## CsScSnSe3 (space group Cmcm, #63)
r2SCAN+rVV10 results
D_calc: 4.37 g/cm3
decomposition energy (negative if stable): 74 meV/atom
E_coh: 4.10 eV atom⁻¹

## Cd3Hg3S3Te2Se (space group P31m, #157)
Stillinger-Weber (force field) results
volume: 28.1 Å^3/atom